Simulation summary

r2SCAN meta-GGA predicts that tetragonal La2NiIrGa in P4/nmm has a mean Bader basin volume (La) of 23.6 Å³, a mean Bader basin volume (Ni) of 15.4 Å³, a mean Bader basin volume (Ir) of 32.9 Å³ and a mean Bader basin volume (Ga) of 22.4 Å³.

r2SCAN+rVV10 predicts that rhombohedral InPo in R3m has a mean Bader basin volume (In) of 29.7 Å³ and a mean Bader basin volume (Po) of 46.2 Å³.

r2SCAN+rVV10 gives monoclinic La4BiSbTe2 in P2/m a mean Bader basin volume (La) of 24.8 Å³, a mean Bader basin volume (Bi) of 45.7 Å³, a mean Bader basin volume (Sb) of 44.6 Å³ and a mean Bader basin volume (Te) of 44.0 Å³.

r2SCAN+U gives monoclinic Ni4CoO8 in C2/m a mean Bader basin volume (Ni) of 7.5 Å³, a mean Bader basin volume (Co) of 7.0 Å³ and a mean Bader basin volume (O) of 11.6 Å³.

r2SCAN+rVV10 gives YCl in R-3m a mean Bader basin volume (Y) of 23.3 Å³ and a mean Bader basin volume (Cl) of 29.9 Å³.

r2SCAN meta-GGA predicts that orthorhombic NbFeCoIr in Pmmm has a mean Bader basin volume (Nb) of 12.1 Å³, a mean Bader basin volume (Fe) of 11.1 Å³, a mean Bader basin volume (Co) of 11.9 Å³ and a mean Bader basin volume (Ir) of 18.7 Å³.

r2SCAN meta-GGA gives tetragonal MnCuAu in I4mm a mean Bader basin volume (Mn) of 11.1 Å³, a mean Bader basin volume (Cu) of 12.8 Å³ and a mean Bader basin volume (Au) of 20.1 Å³.

r2SCAN+rVV10 gives orthorhombic AlOCl in Pca21 a mean Bader basin volume (Al) of 3.8 Å³, a mean Bader basin volume (O) of 16.6 Å³ and a mean Bader basin volume (Cl) of 34.6 Å³.

r2SCAN+rVV10 gives monoclinic Cs2Na2USe4 in C2/m a mean Bader basin volume (Cs) of 39.7 Å³, a mean Bader basin volume (Na) of 9.4 Å³, a mean Bader basin volume (U) of 21.9 Å³ and a mean Bader basin volume (Se) of 41.3 Å³.

r2SCAN+rVV10 gives Y5SnS5 in C2/m a mean Bader basin volume (Y) of 15.4 Å³, a mean Bader basin volume (Sn) of 36.9 Å³ and a mean Bader basin volume (S) of 31.5 Å³.

r2SCAN meta-GGA predicts that orthorhombic Ag3Ga in Imm2 has a mean Bader basin volume (Ag) of 17.4 Å³ and a mean Bader basin volume (Ga) of 15.5 Å³.

r2SCAN meta-GGA gives tetragonal Sc4AgAu5 in P4/mmm a mean Bader basin volume (Sc) of 10.8 Å³, a mean Bader basin volume (Ag) of 16.9 Å³ and a mean Bader basin volume (Au) of 25.8 Å³.

r2SCAN+rVV10 gives tetragonal SrCdBi2 in I4/mmm a mean Bader basin volume (Sr) of 20.8 Å³, a mean Bader basin volume (Cd) of 23.7 Å³ and a mean Bader basin volume (Bi) of 39.6 Å³.

r2SCAN+U predicts that triclinic ZnCoP2O7 in P-1 has a mean Bader basin volume (Zn) of 10.2 Å³, a mean Bader basin volume (Co) of 9.3 Å³, a mean Bader basin volume (P) of 2.8 Å³ and a mean Bader basin volume (O) of 13.4 Å³.

r2SCAN meta-GGA gives cubic ScMgPdGa in F-43m a mean Bader basin volume (Sc) of 11.3 Å³, a mean Bader basin volume (Mg) of 5.9 Å³, a mean Bader basin volume (Pd) of 27.4 Å³ and a mean Bader basin volume (Ga) of 25.1 Å³.

r2SCAN+U gives Ba4NiFe3O12 in R-3m a mean Bader basin volume (Ba) of 21.2 Å³, a mean Bader basin volume (Ni) of 6.5 Å³, a mean Bader basin volume (Fe) of 6.9 Å³ and a mean Bader basin volume (O) of 12.1 Å³.